We ran DFT (PBEsol) on Br3Ca2PSn in P4/mmm, #123 and found that its unit cell volume (7 atoms) is 200.0 Å³. We ran DFT (PBE) on β-cristobalite SiO2 in I-42d and found that its unit cell volume is 187.7 Å³ and its number of atoms in the cell is 12. We ran DFT (PBEsol) on Cu2Ga2O3S in Cm, #8 and found that its volume of the unit cell (Z = 2) is 192.3 Å³. We ran DFT (PBEsol) on Sn4ZnTe5 in I4/mmm and found that its conventional cell volume (Z = 2) is 590.6 Å³.